Compound  Space group  System  Method  Remark  Result  measured
a-Si42N32H26 (ρ = 2.024 g/cm³)  -  -  r2SCAN with HSE06's shift  a learned potential made the glass; this method failed a lab check: refractive index  refractive index (633 nm) 2.305  -
Al8P4As3Sb  P3m1, no. 156  -  PBEsol  -  volume per atom 22.3 Å^3/atom  -
Mg3HgS4  P-43m  -  GAM  -  lowest zone-center optical phonon frequency (negative if imaginary) 54.66 cm⁻¹; direction-averaged optical dielectric constant 4.602; polarization-averaged long-wavelength refractive index 2.145; birefringence Δn (n_e − n_o) 0.000  -
CuPN2  I-42d, no. 122  under biaxial strain of -1.6% in the (110) plane  r2SCAN+D3(BJ)  -  E_strain 6.806 meV per atom; direction-averaged in-plane stress σ_ip (positive for tension) -7.309 GPa  -
AgCu3F6  C2/m  -  r2SCAN  -  average on-site force constant of Ag 45 N/m; average on-site force constant of Cu 172 N/m; average on-site force constant of F 85 N/m  -
HfAuGa  P-6m2, no. 187  -  r2SCAN  -  electron–phonon coupling constant λ 0.33; share of the total EPC constant due to the three lowest-frequency phonon branches 24 %; superconducting transition temperature 0.00 K; T_c^aniso 0.00 K; γ (with electron-phonon mass enhancement) 3.3 mJ/(K² mol of formula units); N_↑(E_F) + N_↓(E_F) 0.35 per eV per atom  -
Ag2Ga5Al4  C2/m, no. 12  -  r2SCAN  -  imaginary dielectric function ε_2 (interband only) at 0.5 eV 210; imaginary dielectric function ε_2 (interband only) at 0.75 eV 131; imaginary dielectric function ε_2 (interband only) at 1 eV 98; imaginary dielectric function ε_2 (interband only) at 1.25 eV 72; imaginary dielectric function ε_2 (interband only) at 1.5 eV 50; imaginary dielectric function ε_2 (interband only) at 2 eV 24  -
C18H20MnN4O8  P-1  -  r2SCAN+rVV10  -  principal EFG component V_zz at the Mn site 1.20 ×10²¹ V/m²; η_Q(Mn) 0.69; Mn quadrupolar coupling constant C_Q (absolute value) 9.61 MHz; frequency of the uppermost Mn NQR line 2.68 MHz  -
Ca5Ga2Sb6  Pbam, no. 55  nitrogen replacing antimony, Wyckoff position 4g (0.16, 0.82, 0), chemical potential limit giving the lowest defect formation energy  r2SCAN+rVV10 with HSE06 band edges  -  formation energy for E_F in the middle of the band gap 2.44 eV  -
I-42d ZnSiAs2(100) on I41/amd TiO2(112)  -  -  r2SCAN+rVV10 with HSE06 band edges  -  ΔE_v (ZnSiAs2 relative to TiO2) 2.90 eV; ΔE_c (ZnSiAs2 relative to TiO2) 0.997 eV  -
Cs2Cd3Te4  Ibam  -  r2SCAN+rVV10  -  bulk elastic modulus 20 GPa  -
Cu3O2(SeO4)  Cmc2_1, no. 36  -  r2SCAN  -  first-neighbor distance r(Se–O) 1.65 Å; first-neighbor distance r(Cu–O) 1.86 Å  -
Y4Te3S4  C2/m, no. 12  holes  HSE06 + spin-orbit coupling  -  thermoelectric power (TEP) at 900 K with doping of 1e+18 per cubic centimetre 711 uV/K; thermoelectric power (TEP) at 900 K with doping of 1e+19 per cubic centimetre 513 uV/K; thermoelectric power (TEP) at 900 K with doping of 1e+20 per cubic centimetre 315 uV/K; thermoelectric power (TEP) at 900 K with doping of 1e+21 per cubic centimetre 121 uV/K  -
ZrAsP  P4/nmm, no. 129  -  r2SCAN  -  principal EFG component V_zz at the Zr site 0.55 ×10²¹ V/m²; η_Q(Zr) 0.00; Zr quadrupolar coupling constant C_Q (absolute value) 2.35 MHz; frequency of the uppermost Zr NQR line 0.706 MHz; principal EFG component V_zz at the As site 5.21 ×10²¹ V/m²; η_Q(As) 0.00  -
Ga3AlN2P2  P3m1  +0.75% uniaxial strain along [11-20]  PBEsol  -  calculated bandgap energy 0.00 eV  -
AlP/AlAs0.5625P0.4375 on Al0.5625Ga0.4375P(001)  -  -  HSE06 + spin-orbit coupling  -  ΔE_c (AlAs0.5625P0.4375 relative to AlP) 0.056 eV; ΔE_v (AlP relative to AlAs0.5625P0.4375) -0.453 eV; calculated band gap of AlP 2.231 eV; calculated band gap of AlAs0.5625P0.4375 1.833 eV  -
(101) Ca2Rh3Al5 surface  Ibam, no. 72  -  r2SCAN  -  E_surf 1.20 J m⁻²  -
Ti2Pd9Zn  P4/mmm, no. 123  -  r2SCAN  -  imaginary dielectric function ε_2 (interband only) at 3 eV 24; imaginary dielectric function ε_2 (interband only) at 5 eV 6.0  -
(10-1) HgSnS surface  P2_1/m, no. 11  -  r2SCAN+rVV10  -  surface ionization potential 4.29 eV  -
NiSbTe3  C2/m, no. 12  -  r2SCAN+rVV10  -  ħω_p 2.70 eV; Fermi velocity v_F (rms) 3.76 ×10⁵ m/s; λ × ρ_0 28.1 ×10⁻¹⁶ Ω m²; plasma frequency along the direction where it is lowest 2.11 eV; ω_p,max 3.05 eV; resistivity scaling figure of merit ρλ for the best axis 23.1 ×10⁻¹⁶ Ω m²  -
LaAu4Zn9  I4/mcm  -  r2SCAN  -  unscreened intraband plasma energy 4.03 eV; unscreened plasma energy (minimum over polarisation directions) 3.97 eV; position of the lowest plasmon resonance 11.03 eV; −Re(ε)/Im(ε) at a wavelength of 633 nm 0.48; fraction of incident sunlight absorbed by an opaque specimen 34 %; visible light transmittance of a 10 nm film 22 %  -
MgTa3B8  P6/mmm, no. 191  -  r2SCAN  -  unscreened intraband plasma energy 5.33 eV; unscreened plasma energy (minimum over polarisation directions) 4.19 eV; −Re(ε)/Im(ε) at a wavelength of 633 nm 0.39; fraction of incident sunlight absorbed by an opaque specimen 35 %; visible light transmittance of a 10 nm film 29 %; mean interband ε″ (800–2500 nm) 48  -
Bi2SnTe4  R-3m, no. 166  -  HSE06+D3  -  ΔE_f -0.26 eV atom⁻¹  formation enthalpy = -170.5 kJ/mol, or -0.2524 eV/atom (298 K, EMF)
2H-tungsten(IV) telluride  P6_3/mmc, no. 194  under 2 GPa  TM  -  median of the energy distribution of optical transitions 3.405 eV  -
Ag2AuPS4  Fmm2, no. 42  electron carriers  HSE06 + spin-orbit coupling  -  thermoelectric power (TEP) at 900 K with doping of 1e+18 per cubic centimetre -543 uV/K; thermoelectric power (TEP) at 900 K with doping of 1e+19 per cubic centimetre -351 uV/K; thermoelectric power (TEP) at 900 K with doping of 1e+20 per cubic centimetre -198 uV/K; thermoelectric power (TEP) at 900 K with doping of 1e+21 per cubic centimetre -96 uV/K  -
(10-11) Rb2Nb6VCl18 surface  R-3, no. 148  Cl termination above 2 Cl, from the bulk band edges  HSE06  -  surface ionization potential 5.32 eV  -
BeS  R3m  -  r2SCAN  -  ratio of bulk to shear moduli (K/G) 1.39; longitudinal sound velocity v_L 8.98 km/s; v_t 5.44 km/s; average sound velocity 6.01 km/s; Debye temperature θ_D 735 K; theoretical minimum κ_L 1.9 W m⁻¹ K⁻¹  -
Y4In2O  I4/mmm, no. 139  -  r2SCAN  -  lightness (L*) 73; CIELAB red-green coordinate a* 6; CIELAB yellow-blue coordinate b* 3; chroma C* 6  -
GaSnF4  C2/m, no. 12  holes  r2SCAN + spin-orbit coupling  -  maximum S²σ/τ at 300 K 14 ×10¹⁰ W/(m K² s); maximum S²σ/τ at 600 K 23 ×10¹⁰ W/(m K² s); maximum S²σ/τ at 900 K 30 ×10¹⁰ W/(m K² s)  -
beta-SnS  Cmcm  S vacancy  r2SCAN+rVV10 with HSE06 band edges  further charges may be stable; By its imaginary polar vibration the perfect crystal would distort at 0 K, and these numbers are for the undistorted form  E_ZPL (hole capture, initial charge +1) 0.31 eV; relaxation energy E_rel (hole capture, initial charge +1) 0.62 eV; ⟨ħω⟩ (h⁺ capture, initial q = +1) 10 meV; lower bound on the HR factor for hole capture at charge +1 64.9; ΔE_b (classical, nonradiative hole capture, q = +1) 0.04 eV  -
InAl5Se5S  Cm, no. 8  -  LDA  -  hole effective mass m_h* harmonically averaged over directions 0.408 m_e  -
rock-salt scandium monoselenide  -  under biaxial strain of -4.5% in the (111) plane  TASK  -  mean density of states in a window of roughly ±0.2 eV centred on E_F 0.522 states/eV per atom; average electron speed at the Fermi level 6.902 10⁵ m/s  -